Pb₄Zn₃Se₇ in R3m, no. 160; WC; density of states within about 0.4 eV of the Fermi energy: 0.078 states/eV per atom
Mg₂BeTa₆O₁₁ in P3m1, no. 156, temperature: 300; Boltzmann equation in the hybrid HSE06; directionally averaged HSE06 κ_L at room temperature: 5.7 W m-1 K-1; HSE06-BTE phonon thermal conductivity at room temperature, minimised over all directions: 4.81 W m-1 K-1; lattice thermal conductivity anisotropy ratio κ_max/κ_min at room temperature (BTE, HSE06): 1.27; mean relative phonon linewidth at room temperature (BTE, HSE06): 1.98 %; κ_C/(κ_P + κ_C) at room temperature (phonon BTE, HSE06): 4.91 %
AlMg/a-HfO₂; r2SCAN with HSE06 band edges (remark: a learned potential made the glass; doubtful); p-type SBH: 4.437 eV
C₁₈H₁₆N₂O₂ in P-1, no. 2; r2SCAN+rVV10; m*_DOS (electrons): 10 m0; N_c at room temperature: 8.5e+20 cm^-3; energy distance from the lowest conduction band to the next: 0.00 eV; hole effective mass: 20 m0; effective hole mass for density of states calculations: 12 m0; VB effective density of states at room temperature: 1e+21 cm^-3
CeCoSi₂ in Cmcm, no. 63; DFT (r2SCAN); density of states at the Fermi energy: 0.80 per eV per atom
TaRu₃, slab model of the (0001) surface, t ≈ 9 Å, outermost Ru atoms replaced with Rh; DFT (r2SCAN); work function: 4.36 eV
Ba₂CrSbO₆ in Fm-3m, no. 225; r2SCAN+U (remark: without LO-TO splitting); highest phonon wavenumber at q = 0 (without LO–TO splitting): 744 1/cm
Sr₂In₂O₅ in C2/m, no. 12, (100) facet, 4.8 Å thick film; mBEEF (remark: doubtful: it includes the strain energy of another functional's geometry); E_surf: 0.54 J m-2
Ba3Sn2Bi3 in C2/m; r2SCAN+rVV10; plasma frequency: 2.81 eV; RMS Fermi velocity: 4.83 ×10⁵ m/s; ρλ: 33.4 ×10⁻¹⁶ Ω m²; minimum unscreened plasma frequency: 1.92 eV; plasma frequency along the direction where it is highest: 3.93 eV; figure of merit ρλ along the optimal transport axis: 18.5 ×10⁻¹⁶ Ω m²
Al5C3N in P63mc, +1% biaxial strain in the (0001) plane; hybrid DFT (HSE06); calculated lowest direct band-gap energy E_dir: 2.542 eV
Ag₂SnF₆ in P2₁/c, no. 14, recoil-free γ-ray resonance absorption by tin-119; DFT (r2SCAN); Sn isomer shift relative to CaSnO₃ or SnO₂: -0.22 mm/s; Sn quadrupole splitting: -0.21 mm/s; zz component of the Sn electric-field-gradient tensor in its principal axis system: 2.52 ×10²¹ V/m²; electric field gradient asymmetry η at the tin nucleus: 0.24
MnSn₂NbO₈ in Cmmm, no. 65, (010) facet, outermost layer 2 O, subsurface MnSn₂NbO₄; r2SCAN+U; outward relaxation of surface O atoms relative to the slab center: 0.05 Å
monoclinic vanadium sesquioxide, temperature: 300; Boltzmann equation in PET-OMat, on a structure that the potential relaxed and DFT didn't; average fractional linewidth Γ/ω at room temperature from the phonon BTE with an ML potential: 1.36 %; wave-like tunneling fraction of κ_L at room temperature from the Boltzmann transport equation with a machine learning potential: 3.04 %; 4ph share of the total scattering rate of heat-carrying phonons at room temperature (phonon BTE with an ML potential): 4.1 %; phonon mean free path at which the normalized cumulative κ_L reaches 0.5 (BTE with an MLFF, T = 300 K): 22.4 nm
SrYGa4 in I-4m2; DFT-PBEsol; density of states within about 0.4 eV of the Fermi energy: 0.565 states/eV per atom
SrPd₆Si₄ in P-6m2, no. 187; DFT (r2SCAN); real permittivity ε′ at 633 nm: -3.6; ε_2 at 633 nm: 12
Ba₂AuO₃ in Cmcm, no. 63; DFT (r2SCAN); energy above the ground-state hull: 0.0 meV/atom; atomization energy per atom: 4.77 eV/atom; calculated density: 7.77 g/cm3; formation energy E_f calculated with spin–orbit coupling (SOC): -2.106 eV/atom
Ag₂In₆Ga₂As₇Te₃ in C2, no. 5; DFT (r2SCAN); total magnetic moment per atom: 0.00 μB/atom
GaN(10−10)–CuZn(110) interface; r2SCAN+rVV10 (remark: this method failed its lab check); interfacial work of separation: 1.81 J m-2; W_ad (capped at 2γ_metal): 1.81 J m-2; contact angle (CA): 83 deg
Zn₄MnSe₅ in Cm, no. 8, at a temperature of 300 K; DFT (r2SCAN); lattice thermal conductivity κ_L of an individual 100 nm crystallite along the a axis: 5.5 W m-1 K-1; lattice contribution to the thermal conductivity along b within one grain of size 100 nm: 6.3 W m-1 K-1; c-axis lattice thermal conductivity of a single 100 nm grain: 5.5 W m-1 K-1
As_Si substitutional impurity at the Er₃Si₅(0001)∥Si(111) interface, 1.3×10¹⁴ cm⁻²; hybrid DFT (HSE06) (remark: a coarse k-mesh; a lone dopant may differ; an idealized interface; the same calculation in r2SCAN failed its lab check); Δφ_Bn, doped minus clean interface: 0.00 eV
RbBiCrI₆ in C2, no. 5; r2SCAN+U+rVV10; volume: 44.1 Å³/atom
Ba₂TeO₅ in C2, no. 5; DFT (r2SCAN); highest piezoelectric harvester figure of merit: 6.3 GPa
La₃GaGe in Pmmn, no. 59; DFT (r2SCAN); zz component of the Ga electric-field-gradient tensor in its principal axis system: -5.89 ×10²¹ V/m²; electric field gradient asymmetry η at the gallium nucleus: 0.10; magnitude of C_Q(Ga): 24.3 MHz; highest pure quadrupole resonance frequency of gallium: 12.2 MHz; zz component of the Ge electric-field-gradient tensor in its principal axis system: -5.88 ×10²¹ V/m²; electric field gradient asymmetry η at the germanium nucleus: 0.44
RbZnSbI₆ in P312, no. 149; DFT (r2SCAN); softest optical mode frequency at q = 0 (negative if unstable): 21.47 1/cm; mean high-frequency relative permittivity: 4.354; long-wavelength refractive index n_∞ averaged over polarisation directions: 2.087; n_e − n_o: -0.379